Computed values

crystal  space group  theory  result
Au4Cd2Sn3BiSb2  I-42m  MACE-MPA-0 (machine-learned potential)  unit cell volume 620.1 Å³; number of formula units Z 2
monoclinic aluminum niobate  -  GGA-PBEsol  cell volume V (Z = 4) 282.1 Å³; volume per atom 11.75 Å³
In<sub>5</sub>Sb<sub>4</sub>Bi  No. 160  PET-OMat-S+D3(BJ) (machine-learned potential)  unit-cell volume (hexagonal axes) 1074 Å³; number of atoms in the cell 30
Hf<sub>3</sub>MnRuAlO  No. 216  r²SCAN  unit cell volume 1719 Å³; number of formula units Z 16
Lu<sub>6</sub>Fe<sub>4</sub>Pd<sub>5</sub>  No. 65  r²SCAN  unit cell volume 561.0 Å³; number of atoms in the cell 30
PbSn<sub>4</sub>Te<sub>5</sub>  No. 139  PET-OMat-S (machine-learned potential)  unit cell volume 668.6 Å³; number of atoms in the cell 20
oldhamite (calcium sulfide)  -  GGA-PBEsol  cell volume V 179.3 Å³; number of formula units Z 4; volume per atom 22.42 Å³
InGa<sub>2</sub>AlSe<sub>6</sub>  No. 146  GGA-PBE  volume of the unit cell (hexagonal axes) 693.4 Å³; number of formula units Z 3
hexagonal Ag3Ru3MoTa  P-6m2  r²SCAN+D3(BJ)  volume of the conventional unit cell 120.7 Å³; number of atoms in the cell 8
Ta<sub>3</sub>Nb<sub>5</sub>Pt<sub>2</sub>  No. 38  HISS  conventional cell volume 345.6 Å³; number of formula units Z 2
MgHf<sub>2</sub>Nb  No. 25  PET-OMAD-S (machine-learned potential)  conventional cell volume (Z = 1) 80.78 Å³
Ti<sub>2</sub>NbVN<sub>4</sub>  No. 160  TPSS  cell volume (hexagonal axes, 24 atoms) 231.8 Å³; volume per atom 9.658 Å³
Li2CaHfO4  P2/c  r²SCAN  cell volume (Z = 2) 182.1 Å³
Mg<sub>2</sub>PCl  No. 187  GGA-PBEsol  volume of the conventional unit cell 89.71 Å³; number of atoms in the cell 4; volume per atom 22.43 Å³
KSr2TaO5  Immm  r²SCAN+rVV10  unit cell volume 281.7 Å³; number of atoms in the cell 18
IrRu<sub>8</sub>  No. 139  GGA-PBEsol  unit-cell volume (18 atoms) 242.1 Å³
TaW3  Immm  r²SCAN+rVV10  cell volume V 129.6 Å³; number of formula units Z 2
ordered Ba<sub>0.25</sub>Sr<sub>0.75</sub>Te  No. 221  vdW-DF-cx  unit-cell volume (8 atoms) 304.2 Å³
CaCu5-type LaNi5  P6/mmm  r²SCAN0  unit cell volume (Z = 1) 88.44 Å³
MgInCl<sub>3</sub>  No. 63  r²SCAN+rVV10  unit cell volume (Z = 4) 480.6 Å³
MgZnGe<sub>2</sub>O<sub>6</sub>  No. 15  GGA-PBEsol  cell volume 443.1 Å³; number of formula units Z 4; volume per atom 11.08 Å³
ScTiRh<sub>4</sub>Ge<sub>4</sub>  No. 65  PET-OMAD-S (machine-learned potential)  unit cell volume 318.6 Å³; number of formula units Z 2; volume per atom 15.93 Å³
LiLa<sub>2</sub>AgO<sub>2</sub>S<sub>2</sub>  No. 115  r²SCAN  conventional cell volume 145.6 Å³; number of formula units Z 1; volume per atom 18.20 Å³
manganese sulfide (MnS)  No. 194  GGA-PBEsol  unit-cell volume (4 atoms) 54.03 Å³
InSCl  No. 216  r²SCAN+rVV10  unit cell volume 1197 Å³; number of atoms in the cell 48; volume per atom 24.94 Å³
Pt2ZnSi2  C2/m  r²SCAN  unit cell volume 160.5 Å³; number of atoms in the cell 10
Zr2N  P42/mnm  HSE  unit cell volume (Z = 2) 95.57 Å³
LiCu<sub>2</sub>Si  No. 225  GGA-PBEsol  unit cell volume 183.9 Å³; number of formula units Z 4
Pd<sub>2</sub>Ga  No. 62  RPBE  unit-cell volume (12 atoms) 185.4 Å³
Sr<sub>2</sub>CuSiI  No. 194  r²SCAN+rVV10  conventional cell volume (Z = 2) 285.2 Å³; volume per atom 28.52 Å³
K2NaTlAs2  Ibam  r²SCAN+rVV10  volume of the conventional unit cell 705.6 Å³; number of formula units Z 4
CaZn2Si  R-3m  HSE12s  unit cell volume (hexagonal axes, Z = 3) 250.8 Å³